Calculated properties

crystal; space group; functional; remark; E_f [eV per atom]
orthorhombic InO4V; Cmmm; r2SCAN meta-GGA; -; -2.10
orthorhombic In4IrNiY2; Amm2; r2SCAN meta-GGA; -; -0.60
HfSn2S5Se; P3m1; GGA-PBEsol; doubtful: it includes the strain energy of another functional's geometry; -0.77